Calculated properties

Experiment gives PbRbPS4 (phase not stated) a density of 4.053 g/cm³ (153 K, X-ray density, below the 182-184 K transition). At the r2SCAN+rVV10 level, PbRbPS4 (P2_12_12_1) shows an E_hull of 0.0 meV per atom, a cohesive energy of 3.66 eV per atom, a theoretical density of 4.04 g/cm3 and an energy of formation including the spin-orbit interaction of -0.798 eV per atom. According to r2SCAN+rVV10, C14H17BF2N4 (P-1) has an E_hull of 198 meV per atom, a cohesive energy of 4.87 eV per atom and a theoretical density of 1.43 g/cm3. At the r2SCAN+rVV10 level, PaTl3Po4 (Cmmm) shows an E_hull of 22 meV per atom, a cohesive energy of 3.38 eV per atom, a theoretical density of 9.22 g/cm3 and an energy of formation including the spin-orbit interaction of -0.343 eV per atom. According to r2SCAN+U, MgCuGeO4 (Imma) has an E_hull of 49 meV per atom and a theoretical density of 5.12 g/cm3. At the r2SCAN meta-GGA level, K5InMo4O16 (C2/c) shows an E_hull of 0.0 meV per atom, a cohesive energy of 5.10 eV per atom and a theoretical density of 3.72 g/cm3. At the r2SCAN+rVV10 level, C11H13BrO2Se (Cc) shows an E_hull of 211 meV per atom, a cohesive energy of 4.61 eV per atom and a theoretical density of 1.96 g/cm3. As measured, Bi2O3 (P21/c) has a cohesive energy of 1735.6 kJ/mol (298 K, standard enthalpy of atomisation). As measured, Bi2O3 (bismite, P21/c) has a density of 9.37 g/cm³. As measured, Bi2O3 (monoclinic, P21/c) has a formation enthalpy of -574 kJ/mol (298 K). According to r2SCAN meta-GGA, Bi2O3 (Fdd2) has an E_hull of 151 meV per atom, a cohesive energy of 3.75 eV per atom, a theoretical density of 8.74 g/cm3 and an energy of formation including the spin-orbit interaction of -0.954 eV per atom. According to r2SCAN+U, wolframite-type ReMnO4 has an E_hull of 5 meV per atom, a theoretical density of 7.39 g/cm3 and an energy of formation including the spin-orbit interaction of -1.921 eV per atom.